First-principles data

formula	symmetry	case	functional	remark	result
TiNi₄P₂	#136	arsenic-for-phosphorus substitution (As_P), 1/8 substitution	HSE06	-	substitution energy 0.95 eV
double perovskite Sr₂CaUO₆	-	-	r2SCAN	-	frequency of the strongest IR mode 505 1/cm; intensity of the strongest IR band 1433 km/mol; total infrared intensity 7651 km/mol; highest polar LO phonon frequency 668 1/cm
Zn₂MnBr₈	#12	-	r2SCAN+U+rVV10	-	saturation magnetisation μ_0M_s 0.11 T
PrAgSb2	P4/nmm	-	r2SCAN+rVV10	-	number of 5d electrons per praseodymium atom in filled states 2.3; centroid of the occupied Pr 5d PDOS (E_F = 0) -2.43 eV; number of 4d electrons per silver atom in filled states 9.8; centroid of the occupied Ag 4d PDOS (E_F = 0) -4.84 eV; number of 5s electrons per antimony atom in filled states 1.6; centroid of the occupied Sb 5s PDOS (E_F = 0) -9.29 eV
a-Sb₂₃Sn₉Te₆₈	-	-	r2SCAN with HSE06's shift	a learned potential made the glass	n at 1550 nm 5.062
HfCuGe	#194	-	HISS	-	lowest optical phonon frequency at Γ (imaginary shown as negative) 67.32 1/cm
Y₃GaAlN₅	#107	-	r2SCAN+rVV10	doubtful: it includes the strain energy of another functional's geometry	ΔH_f -1.33 eV per atom
La2Se2S	Cmc21	-	r2SCAN+rVV10 and r2SCAN	-	peak center of the strongest Raman line 79 1/cm; percent area of the most intense Raman band 16; scattering efficiency of the strongest Raman-active phonon 290 ×10⁻⁹ per cm per sr; Raman efficiency (total) 1900 ×10⁻⁹ per cm per sr; orientationally averaged clamped-ion permittivity 7.23